Calculated properties

When CaMg(AsO4)F (C2/c) is measured, the density is 3.77 g/cm³ (tilasite, single crystal). At the r2SCAN meta-GGA level, CaMg(AsO4)F [C2/c] shows a density of 3.80 g/cm³, an energy above competing phases of -30 meV/atom and a cohesive energy of 5.09 eV/atom.
According to r²SCAN+rVV10, BN [P-6m2] (at 600 K) has a median free path (heat carriers) of 31 nm, a median speed (heat carriers) of 11 km/s and a median lifetime (heat carriers) of 2.6 ps.
According to full matrix elements in PBEsol, on HSE06's bands, AgHg2AlS4 [I-42m] has an electron mobility from full matrix elements of 340 cm²/(V s).
According to HSE06 hybrid DFT, ordered Mg0.25Zn0.75Rh(11-20) surface [R-3m] (10.6-Å-thick slab) has a calculated band gap of 0.00 eV.
According to DD-r²SCANH with spin-orbit coupling, Sr2Be3Sc2SiO10 [R3m] has a calculated band gap of 7.07 eV.
At the r2SCAN meta-GGA level, Fr2CsH3 [Cmcm] shows a net moment of 0.00 μB/atom.
According to PBE0, an oxygen–magnesium divacancy in rock-salt MgO has a transition level above valence band (+1/0) of 0.84 eV, a transition level above valence band (0/-1) of 4.19 eV and a transition level above valence band (-1/-2) of 5.39 eV.
At the r²SCAN + SOC level, kurnakovite (MgB3O3(OH)5·5H2O) shows a valence spin splitting of 0.00 meV, a valence spin splitting coefficient α of 0.00 eV Å, a conduction spin splitting of 0.00 meV and a conduction spin splitting coefficient α of 0.00 eV Å.
According to r2SCAN meta-GGA, Fe6Be27B4 [R-3m] (remark: the magnetic order is undecided) has a net moment of 0.19 μB/atom.
At the r²SCAN+rVV10 level, C4H14Ga2N2Se5 [C2/c] shows a calculated band gap of 1.98 eV.
At the r2SCAN meta-GGA level, Li7TaO6 [R3] shows a bulk modulus of 103 GPa.
At the G0W0 with the Bethe-Salpeter equation (from r²SCAN) level, HfSnO3 [R-3] shows an energy of the lowest direct exciton by G0W0 and the Bethe-Salpeter equation of 4.65 eV and a calculated binding energy of the exciton that the optical gap counts of 0.61 eV.
At the r2SCAN meta-GGA level, LaGdN2 [R-3m] shows a mean spins with what they induce (Gd) of 7 μB.
According to r2SCAN meta-GGA, Sr2CaAg [Pnma] has a mean Bader charge (Sr) of 1.05 e, a mean Bader charge (Ca) of 0.50 e and a mean Bader charge (Ag) of -2.60 e.
At the Ziman's formula (on r²SCAN's electron-phonon coupling, with PBEsol's spin-orbit correction) level, Hf3C2S [P63/mmc] shows a rise of the phonon-limited resistivity with temperature at 300 K in r2SCAN, with any correction for spin-orbit coupling of 0.436 % per K.
At the DD-r²SCANH level, RbBaCl3 [R-3] shows a calculated band gap of 8.67 eV.
At the r2SCAN meta-GGA level, SrEr2S4 [Pnma] shows an isochoric specific heat at 298 K of 0.295 J/(g K).
According to r²SCAN+rVV10, Sn3TeS5 [I212121] has a volume of 29.5 Å³/atom.
At the r2SCAN meta-GGA level, BaPdAgGe2 [I-4m2] shows a shear modulus of 31.3 GPa, a Young's modulus of 82.2 GPa, a Poisson ratio of 0.31, a density of 7.50 g/cm³, a hydrostatic bulk modulus of 73.2 GPa and a universal anisotropy index of 0.48.
According to HSE06 hybrid DFT, a carbon-for-oxygen substitution in a-Zr–Al–O (18.2 at.% Zr, 18.2 at.% Al and 63.6 at.% O) (remark: this method failed its lab check; a learned potential made the glass) has a standard deviation over sites of the transition level above valence band (0/-2) of 0.47 eV, a standard deviation over sites of the transition level above valence band (+2/-1) of 0.28 eV and a standard deviation over sites of the transition level above valence band (+1/-2) of 0.32 eV.
At the r²SCAN+U+rVV10 level, RbTlWBr6 [P-31c] shows a sizes of spin moments (with spin-orbit coupling, W) of 1.37 μB and a net spin moment (with spin-orbit coupling) of 1.94 μB per formula unit.
According to DFT (PBEsol), BiCuO2 [P63/mmc] has a shear modulus (Hill average) of 18.56 GPa, a Young's modulus (Hill average) of 52.64 GPa, an elastic constant C11 of 135.2 GPa, an elastic constant C12 of 71.11 GPa and an elastic constant C13 of 97.05 GPa.
At the r2SCAN meta-GGA level, Sc2CoNiAl [Imm2] shows a quadrupole coupling size (Co) of 39.5 MHz, a highest NQR line (Co) of 8.14 MHz, a field gradient Vzz (Ni) of 5.57 ×10²¹ V/m², a field gradient's asymmetry (Ni) of 0.49, a quadrupole coupling size (Ni) of 21.8 MHz and a highest NQR line (Ni) of 11.3 MHz.
According to r²SCAN shifted to the HSE06 gap, CuZnP2O7 [P-1] has a refractive index at long wavelengths of 1.72, an electronic permittivity of 2.95, a refractive index at 589 nm of 1.74, a birefringence at long wavelengths of 0.117, a birefringence at 589 nm of 0.135 and a Abbe number of 40.